r2SCAN+rVV10 run on C4H7Cl3O (P2_1/c, #14) finished: energy above hull = 195 meV/atom, cohesive energy = 3.94 eV/atom, density = 1.59 g/cm³
r2SCAN+U run on cesium manganese chromium oxide (CsMnCr2O8) (P-1, #2) finished: energy above hull = 14 meV/atom, density = 3.52 g/cm³
r2SCAN+rVV10 run on yttrium sulfide (Y2S3) (C2/m, #12) finished: energy above hull = 35 meV/atom, cohesive energy = 5.98 eV/atom, density = 3.56 g/cm³; vs measured: Y2S3 (P21/m): cohesive energy 5.91 eV per atom (heats of formation); Y2S3 (monoclinic, P21/m): density 3.87 g/cm³ (theoretical density)
r²SCAN run on La2P4O13 (C2/c, #15) finished: energy above hull = 10 meV/atom, cohesive energy = 5.97 eV/atom, density = 3.67 g/cm³
r²SCAN run on YAcGeO5 (C2/c, #15) finished: energy above hull = 39 meV/atom, cohesive energy = 6.33 eV/atom, density = 6.35 g/cm³, formation energy with spin-orbit coupling = -3.107 eV/atom
r²SCAN run on rubidium potassium lanthanum fluoride (RbK2LaF6) (R3, #146) finished: energy above hull = 63 meV/atom, cohesive energy = 4.68 eV/atom, density = 3.21 g/cm³
r²SCAN run on silver bismuth sulfide (AgBiS2) (I4_1/amd, #141) finished: energy above hull = 41 meV/atom, cohesive energy = 3.04 eV/atom, density = 7.04 g/cm³, formation energy with spin-orbit coupling = -0.203 eV/atom; vs measured: AgBiS2 (matildite, P-3m1): density 6.9 g/cm³ (specific gravity of mineral); AgBiS2 (phase not stated): formation enthalpy -118.6 kJ/mol (298 K, EMF)
r²SCAN run on TlSc(CO3)2 (C2/c) finished: energy above hull = 0.0 meV/atom, cohesive energy = 5.87 eV/atom, density = 4.66 g/cm³, formation energy with spin-orbit coupling = -2.008 eV/atom
r²SCAN run on K3Y(PO4)2 (P-3m1) finished: energy above hull = 21 meV/atom, cohesive energy = 5.39 eV/atom, density = 3.14 g/cm³
r²SCAN run on KPaTeO6 (P-31c, #163) finished: energy above hull = 79 meV/atom, cohesive energy = 5.22 eV/atom, density = 5.26 g/cm³, formation energy with spin-orbit coupling = -2.272 eV/atom
r2SCAN+U run on cesium barium plutonium oxide (Cs2BaPu2O7) (I4/mmm, #139) finished: energy above hull = 0.0 meV/atom, density = 7.38 g/cm³
r2SCAN+rVV10 run on C6H20Br2N2O2 (P-1) finished: energy above hull = 100 meV/atom, cohesive energy = 3.88 eV/atom, density = 1.84 g/cm³
r2SCAN+U run on TlNpSbO6 (Imma, #74) finished: energy above hull = 43 meV/atom, density = 7.15 g/cm³
r²SCAN run on BaSr4Ca15 intermetallic (P4/mmm, #123) finished: energy above hull = 23 meV/atom, cohesive energy = 2.00 eV/atom, density = 1.93 g/cm³
r²SCAN run on Mg4B6O12S (I-43m, #217) finished: energy above hull = 0.0 meV/atom, cohesive energy = 6.20 eV/atom, density = 2.83 g/cm³
r²SCAN run on BaLaAu intermetallic (Cmcm, #63) finished: energy above hull = 101 meV/atom, cohesive energy = 3.63 eV/atom, density = 7.56 g/cm³, formation energy with spin-orbit coupling = -0.505 eV/atom
r2SCAN+rVV10 run on potassium scandium indium iodide (K2ScInI6) (R3, #146) finished: energy above hull = 47 meV/atom, cohesive energy = 3.05 eV/atom, density = 3.87 g/cm³, formation energy with spin-orbit coupling = -1.293 eV/atom
r²SCAN run on LuMoO4Cl (P-1) finished: energy above hull = 0.0 meV/atom, cohesive energy = 5.93 eV/atom, density = 5.26 g/cm³
r2SCAN+rVV10 run on Eu4OCl6 (P6_3mc, #186) finished: energy above hull = 0.0 meV/atom, cohesive energy = 4.77 eV/atom, density = 5.20 g/cm³
r2SCAN+rVV10 run on USCl3 (Imma, #74) finished: energy above hull = 143 meV/atom, cohesive energy = 4.40 eV/atom, density = 4.39 g/cm³, formation energy with spin-orbit coupling = -1.814 eV/atom
r2SCAN+rVV10 run on barium indium gallium sulfide (Ba2InGaS5) (Cmc2_1, #36) finished: energy above hull = 29 meV/atom, cohesive energy = 4.44 eV/atom, density = 4.53 g/cm³
r2SCAN+rVV10 run on potassium radium arsenide (KRaAs) (Pnma, #62) finished: energy above hull = 0.0 meV/atom, cohesive energy = 2.78 eV/atom, density = 4.50 g/cm³, formation energy with spin-orbit coupling = -0.894 eV/atom
r2SCAN+U+rVV10 run on CuNpO2(TeO3)2 (P-1, #2) finished: energy above hull = 50 meV/atom, density = 6.40 g/cm³, formation energy with spin-orbit coupling = -1.712 eV/atom
r2SCAN+rVV10 run on thallium cerium scandium selenide (Tl2CeScSe4) (P2/m, #10) finished: energy above hull = 27 meV/atom, cohesive energy = 4.50 eV/atom, density = 6.67 g/cm³
r2SCAN+rVV10 run on rubidium lutetium zinc selenide (RbLuZnSe3) (Cmcm, #63) finished: energy above hull = 0.0 meV/atom, cohesive energy = 4.13 eV/atom, density = 5.74 g/cm³
r²SCAN run on zircon-type ErVO4 (remark: 4f levels left out) finished: energy above hull = 0.0 meV/atom, density = 6.03 g/cm³
r²SCAN run on thallium copper zirconium sulfide (Tl2Cu2ZrS4) (C2/m, #12) finished: energy above hull = 3 meV/atom, cohesive energy = 4.18 eV/atom, density = 6.56 g/cm³, formation energy with spin-orbit coupling = -0.870 eV/atom
r2SCAN+U run on Mn3In2Sb3O14 (C2/m) finished: energy above hull = 40 meV/atom, density = 6.31 g/cm³, formation energy with spin-orbit coupling = -1.829 eV/atom
r²SCAN run on CaSiN2 (I-42d, #122) finished: energy above hull = 17 meV/atom, cohesive energy = 5.51 eV/atom, density = 3.33 g/cm³
r2SCAN+U run on yttrium iron oxide (Y3FeO6) (Cmc2_1, #36) finished: energy above hull = 16 meV/atom, density = 5.22 g/cm³
r2SCAN+rVV10 run on K2PbZnCl6 (R-3) finished: energy above hull = 62 meV/atom, cohesive energy = 3.20 eV/atom, density = 3.43 g/cm³, formation energy with spin-orbit coupling = -1.723 eV/atom
r2SCAN+rVV10 run on Cs2SnTeSe2 (C2/m, #12) finished: energy above hull = 14 meV/atom, cohesive energy = 3.18 eV/atom, density = 4.35 g/cm³, formation energy with spin-orbit coupling = -1.022 eV/atom